Calculated properties

## Hf2NbGa (space group Cmcm)
hybrid DFT (HSE06) results
cell volume per atom: 19 Å³/atom